{"compound": "TiRuIrIn", "space_group": "F-43m", "method": "DFT (r2SCAN)", "Fermi-level DOS projected onto Ti 3d orbitals (per eV per Ti atom)": 0.027, "Fermi-level DOS projected onto Ru 4d orbitals (per eV per Ru atom)": 0.12, "Fermi-level DOS projected onto Ir 5d orbitals (per eV per Ir atom)": 0.088, "Fermi-level DOS projected onto In 5s orbitals (per eV per In atom)": 0.00, "Fermi-level DOS projected onto In 5p orbitals (per eV per In atom)": 0.008}
{"compound": "Zr9Zn4O3", "space_group": "P63/mmc", "method": "DFT (r2SCAN)", "Fermi-level DOS projected onto Zr 4d orbitals (per eV per Zr atom)": 0.76, "Fermi-level DOS projected onto Zn 3d orbitals (per eV per Zn atom)": 0.014, "Fermi-level DOS projected onto O 2p orbitals (per eV per O atom)": 0.032}
{"compound": "AuGa2PtY", "space_group": "No. 129", "method": "DFT (r2SCAN)", "Fermi-level DOS projected onto Y 4d orbitals (per eV per Y atom)": 0.79, "Fermi-level DOS projected onto Pt 5d orbitals (per eV per Pt atom)": 0.24, "Fermi-level DOS projected onto Au 5d orbitals (per eV per Au atom)": 0.11, "Fermi-level DOS projected onto Ga 4s orbitals (per eV per Ga atom)": 0.033, "Fermi-level DOS projected onto Ga 4p orbitals (per eV per Ga atom)": 0.44}
{"compound": "Co6Dy3Sn5", "space_group": "No. 71", "method": "DFT (r2SCAN)", "Fermi-level DOS projected onto Dy 5d orbitals (per eV per Dy atom)": 0.55, "Fermi-level DOS projected onto Co 3d orbitals (per eV per Co atom)": 0.80, "Fermi-level DOS projected onto Sn 5s orbitals (per eV per Sn atom)": 0.029, "Fermi-level DOS projected onto Sn 5p orbitals (per eV per Sn atom)": 0.29}
{"compound": "La3Ni2Zn7", "space_group": "R-3m", "method": "DFT (r2SCAN)", "Fermi-level DOS projected onto La 5d orbitals (per eV per La atom)": 0.78, "Fermi-level DOS projected onto La 4f orbitals (per eV per La atom)": 0.11, "Fermi-level DOS projected onto Ni 3d orbitals (per eV per Ni atom)": 0.47, "Fermi-level DOS projected onto Zn 3d orbitals (per eV per Zn atom)": 0.009}
{"compound": "B4Cr3Mo2", "space_group": "No. 14", "method": "DFT (r2SCAN)", "Fermi-level DOS projected onto Mo 4d orbitals (per eV per Mo atom)": 0.71, "Fermi-level DOS projected onto Cr 3d orbitals (per eV per Cr atom)": 1.13, "Fermi-level DOS projected onto B 2p orbitals (per eV per B atom)": 0.071}
{"compound": "Mg2Au2Sb", "space_group": "P4/mbm", "method": "DFT (r2SCAN)", "Fermi-level DOS projected onto Au 5d orbitals (per eV per Au atom)": 0.045, "Fermi-level DOS projected onto Sb 5s orbitals (per eV per Sb atom)": 0.047, "Fermi-level DOS projected onto Sb 5p orbitals (per eV per Sb atom)": 0.45}
{"compound": "Y4InGa12", "space_group": "Im-3m", "method": "DFT (r2SCAN)", "Fermi-level DOS projected onto Y 4d orbitals (per eV per Y atom)": 0.66, "Fermi-level DOS projected onto In 5s orbitals (per eV per In atom)": 0.12, "Fermi-level DOS projected onto In 5p orbitals (per eV per In atom)": 0.062, "Fermi-level DOS projected onto Ga 4s orbitals (per eV per Ga atom)": 0.080, "Fermi-level DOS projected onto Ga 4p orbitals (per eV per Ga atom)": 0.29}